{"compound": "Li2Si2O5", "space_group": "Ccc2", "method": "a model fitted to full electron-phonon transport (PBEsol, on bands fitted to HSE06's)", "n-type PF_max (averaged over directions, model fitted to full electron-phonon matrix elements) [μW/(cm K²)]": 4.4}